MoNb4Zr (C2/m, monoclinic) | DFT (r2SCAN) | calculated Eg 0.0 eV
RuTaB (Pmma, orthorhombic) | DFT (r2SCAN) | compression modulus 308 GPa
indium monobromide (InBr) (Cmcm, orthorhombic) | r2SCAN+rVV10 | shear modulus 9.7 GPa | Young's modulus E 25.2 GPa | Poisson ratio 0.30 | mass density 5.20 g cm⁻³ | hydrostatic bulk modulus 21.3 GPa | elastic anisotropy index Aᵁ 1.5; vs lab value: density 4.96 g/cm³ (orthorhombic, 298 K)
MgZn4S5 (P3m1), F on S's site, site 1a at 0 0 0.13 | r2SCAN with HSE06 band edges (remark: further charges may be stable) | (+/-) charge transition level above the VBM 2.56 eV | (+/-) charge transition level below the CBM 0.89 eV